Formula & Symmetry & System & Theory & Remark & Result \\
\hline
spinel zinc gallate & #227 & Zn vacancy (V$_{Zn}$) diffusion, ion charge: 2, path: the easiest & HSE06 on a learned potential's paths & - & diffusion energy barrier 0.66 eV \\
CeO$_{2}$ (110) on a ZnSiAs$_{2}$ (110) substrate & - & - & r²SCAN+rVV10 & - & interfacial work of separation 1.68 J/m²; shortest interatomic distance across the interface 1.64 Å; interface dipole potential step ΔV -1.96 eV \\
magnesium indium aluminum telluride MgInAlTe$_{4}$ & #82 & point defect Zn$_{In}$ & r²SCAN+rVV10 with HSE06 band edges & further charges may be stable & spectral width of the emission at T = 300 K (e⁻ capture, initial q = 0) 0.39 eV \\
Cl$_9$Cs$_3$Na$_2$U & P$\bar{3}$m1 & - & r²SCAN+U & - & saturation magnetization 0.048 T \\
ordered RuSe$_{0.5}$S$_{1.5}$ & #4 & - & r²SCAN shifted to the HSE06 gap & - & theoretical onset energy in excess of the band gap E$_{g}$ 0.89 eV; optical absorption edge at 10 μm⁻¹ (direct transitions only) 2.87 eV; optical absorption coefficient for vertical transitions at a wavelength of 589 nm 0.41 per μm; ideal PCE at 0.5 μm absorber thickness (direct transitions only) 10.9 % \\
amorphous Te$_{33.33}$O$_{66.67}$ & - & point defect Cl$_{O}$ & HSE06 hybrid DFT & this method failed its lab check; a learned potential made the glass & standard deviation over sites of the +1/0 transition level above the valence band edge 0.22 eV \\
HfVAl$_{6}$ intermetallic & #123 & - & PBEsol+DMFT & - & maximum long-time d-shell magnetic moment in the paramagnetic phase 0.274 μ_B; largest instantaneous d-shell magnetic moment 1.897 μ_B; quasiparticle mass enhancement 1.190 \\
MgGa$_{8}$ intermetallic & #139 & - & r2SCAN meta-GGA & - & shortest Ga–Ga distance 2.86 Å; distance between the nearest magnesium and gallium atoms 2.94 Å \\
Nb$_{11}$Os intermetallic & #71 & under 6 GPa pressure & DFT-LDA & - & N(E) within ~0.4 eV of E$_{F}$ 1.072 states/eV per atom \\
francium beryllium oxide Fr$_{6}$Be$_{8}$O$_{11}$ & #2 & - & r2SCAN meta-GGA & - & O 2p orbital occupancy per atom 5.1; occupied O 2p band center relative to the valence band maximum -2.00 eV \\
tantalum selenide Ta$_{2}$Se & #129 & point defect Ge$_{Ta}$ (13-fold site), 12.5% Ge doping & HISS & - & N(E) within ~0.4 eV of E$_{F}$ 0.401 states/eV per atom \\
HfIrAl intermetallic & #216 & - & DFT-LDA & without LO-TO splitting & highest phonon wavenumber at q = 0 (without LO–TO splitting) 256 cm-1 \\
manganese chromium titanium selenide MnCr$_{2}$TiSe$_{6}$ & #146 & - & r2SCAN meta-GGA & - & valence band effective density of states N$_{v}$ at 300 K 8.9e+19 per cm³; VB1–VB2 splitting in the spin channel of the VBM 0.00 eV; energy separation between the spin-up and spin-down valence-band maxima 0.28 eV \\
ordered YPt$_{2}$Ga$_{0.5}$Al$_{0.5}$ & #164 & - & r2SCAN meta-GGA & - & Ga 4p orbital occupancy per atom 2.2; barycentre of the filled part of the Ga 4p band referenced to the Fermi energy -3.70 eV; Al 3p orbital occupancy per atom 2.1; barycentre of the filled part of the Al 3p band referenced to the Fermi energy -3.67 eV \\
yttrium titanium oxide Y$_{2}$Ti$_{4}$O$_{11}$ & #15 & conduction electrons & r²SCAN+SOC & The electrons are so heavy that they may hop rather than move in bands, which the calculation assumes & thermopower S with 1e+18 carriers/cm³ at 300 K -760 μV K⁻¹; thermopower S with 1e+19 carriers/cm³ at 300 K -562 μV K⁻¹; thermopower S with 1e+20 carriers/cm³ at 300 K -364 μV K⁻¹; thermopower S with 1e+21 carriers/cm³ at 300 K -173 μV K⁻¹ \\
BaCa3S4 & P63/mmc & - & r²SCAN+rVV10 and r²SCAN & - & wavenumber ν̃ of the most intense IR line 221 cm-1; integrated molar absorption coefficient of the strongest IR band 1968 km/mol; sum of infrared (IR) band intensities 3405 km/mol; largest ω$_{LO}$ among the polar modes 337 cm-1 \\